DFT results

Calculations on Pt3Ru [I4/mmm, No. 139] with r2SCAN meta-GGA yield a resistivity from phonons at 300 K (in the basal plane) of 8.966 μΩ cm, a resistivity from phonons at 300 K (along c) of 19.13 μΩ cm, an electron-phonon coupling constant λ of 0.362 and an electrons' mean free path at 300 K of 6.139 nm.
With GGA-PBEsol, we obtain for Ir2PdSi2 [P4/mbm] a resistivity from phonons at 300 K (in the basal plane) of 25.93 μΩ cm, a resistivity from phonons at 300 K (along c) of 15.34 μΩ cm, an electron-phonon coupling constant λ of 0.446 and an electrons' mean free path at 300 K of 7.766 nm.